PET-OMat-S (machine-learned potential) gives TiAl3-type NbGa3 (+1.5% equibiaxial strain in (001), other strain components zero) an elastic strain energy of 7.392 meV atom⁻¹ and a ⟨σ∥⟩ (tension positive) of 4.650 GPa.
r2SCAN, an upper bound predicts that rhombohedral Mg3TeO6 (space group R3) has a ferroelectric double-well depth of 42.4 meV atom⁻¹ and a polarisation reversal barrier of 82.7 meV atom⁻¹.